LaZnGa₃ in I4̄m2, no. 119 by r2SCAN meta-GGA -> cell volume 197.6 Å³, number of formula units Z 2